DFT results

| formula | space group | case | functional | remark | result |
|---|---|---|---|---|---|
| triclinic CoV3O8 | P1 | - | HSE06 | - | calculated minimum direct band gap 2.24 eV |
| monoclinic Ag2CdSiSe2S2 | C2 | (100) face | r2SCAN | may be polar | surface energy γ 0.9 J m⁻² |